rhombohedral ordered Sr0.25Ca0.75Pt2 (space group #160) by DFT (r2SCAN) -> states at the Fermi level per eV per atom of its element (Sr 4d) 0.35, states at the Fermi level per eV per atom of its element (Ca 3d) 0.23, states at the Fermi level per eV per atom of its element (Pt 5d) 0.58
orthorhombic BaRhBiSb (space group #63) by r²SCAN+rVV10 -> states at the Fermi level per eV per atom of its element (Ba 5d) 0.24, states at the Fermi level per eV per atom of its element (Rh 4d) 0.43, states at the Fermi level per eV per atom of its element (Bi 6s) 0.016, states at the Fermi level per eV per atom of its element (Bi 6p) 0.33, states at the Fermi level per eV per atom of its element (Sb 5s) 0.044, states at the Fermi level per eV per atom of its element (Sb 5p) 0.29
tetragonal RhPd2Cu5 (space group #139) by DFT (r2SCAN) -> states at the Fermi level per eV per atom of its element (Rh 4d) 1.77, states at the Fermi level per eV per atom of its element (Pd 4d) 0.41, states at the Fermi level per eV per atom of its element (Cu 3d) 0.30
LaScPt2 (space group Amm2) by DFT (r2SCAN) -> states at the Fermi level per eV per atom of its element (La 5d) 0.64, states at the Fermi level per eV per atom of its element (La 4f) 0.088, states at the Fermi level per eV per atom of its element (Sc 3d) 0.92, states at the Fermi level per eV per atom of its element (Pt 5d) 0.11
orthorhombic TaMoCo (space group #46) by DFT (r2SCAN) -> states at the Fermi level per eV per atom of its element (Ta 5d) 0.80, states at the Fermi level per eV per atom of its element (Mo 4d) 1.08, states at the Fermi level per eV per atom of its element (Co 3d) 0.67
orthorhombic Zr2IrAu (space group #38) by DFT (r2SCAN) -> states at the Fermi level per eV per atom of its element (Zr 4d) 0.68, states at the Fermi level per eV per atom of its element (Ir 5d) 0.30, states at the Fermi level per eV per atom of its element (Au 5d) 0.073
tetragonal CaPtP (space group #109) by DFT (r2SCAN) -> states at the Fermi level per eV per atom of its element (Ca 3d) 0.17, states at the Fermi level per eV per atom of its element (Pt 5d) 0.32, states at the Fermi level per eV per atom of its element (P 3p) 0.45
orthorhombic La2Pt3Zn (space group #69) by DFT (r2SCAN) -> states at the Fermi level per eV per atom of its element (La 5d) 0.77, states at the Fermi level per eV per atom of its element (La 4f) 0.082, states at the Fermi level per eV per atom of its element (Pt 5d) 0.22, states at the Fermi level per eV per atom of its element (Zn 3d) 0.009
tetragonal Ta2Si (space group #140) by DFT (r2SCAN) -> states at the Fermi level per eV per atom of its element (Ta 5d) 0.60, states at the Fermi level per eV per atom of its element (Si 3p) 0.053
Ti2RhIr5 (space group Pbam) by DFT (r2SCAN) -> states at the Fermi level per eV per atom of its element (Ti 3d) 0.44, states at the Fermi level per eV per atom of its element (Rh 4d) 0.62, states at the Fermi level per eV per atom of its element (Ir 5d) 0.68
monoclinic Y6SbTe5 (space group #12) by r²SCAN+rVV10 -> states at the Fermi level per eV per atom of its element (Y 4d) 0.84, states at the Fermi level per eV per atom of its element (Sb 5s) 0.006, states at the Fermi level per eV per atom of its element (Sb 5p) 0.078, states at the Fermi level per eV per atom of its element (Te 5s) 0.008, states at the Fermi level per eV per atom of its element (Te 5p) 0.076
tetragonal ZrMn3Pd12 (space group #123) by DFT (r2SCAN) -> states at the Fermi level per eV per atom of its element (Zr 4d) 0.41, states at the Fermi level per eV per atom of its element (Mn 3d) 0.19, states at the Fermi level per eV per atom of its element (Pd 4d) 0.60
La2Au3Ge (space group Fmmm) by DFT (r2SCAN) -> states at the Fermi level per eV per atom of its element (La 5d) 0.87, states at the Fermi level per eV per atom of its element (La 4f) 0.11, states at the Fermi level per eV per atom of its element (Au 5d) 0.068, states at the Fermi level per eV per atom of its element (Ge 4s) 0.018, states at the Fermi level per eV per atom of its element (Ge 4p) 0.48
tetragonal SrCoGa6 (space group #123) by DFT (r2SCAN) -> states at the Fermi level per eV per atom of its element (Sr 4d) 0.31, states at the Fermi level per eV per atom of its element (Co 3d) 0.94, states at the Fermi level per eV per atom of its element (Ga 4s) 0.030, states at the Fermi level per eV per atom of its element (Ga 4p) 0.26
Pd2TiTe6 (space group C2/m) by r²SCAN+rVV10 -> states at the Fermi level per eV per atom of its element (Pd 4d) 0.38, states at the Fermi level per eV per atom of its element (Ti 3d) 0.98, states at the Fermi level per eV per atom of its element (Te 5s) 0.017, states at the Fermi level per eV per atom of its element (Te 5p) 0.53
NdRu2P2 (space group I4/mmm) by DFT (r2SCAN) -> states at the Fermi level per eV per atom of its element (Nd 5d) 0.45, states at the Fermi level per eV per atom of its element (Ru 4d) 0.38, states at the Fermi level per eV per atom of its element (P 3p) 0.21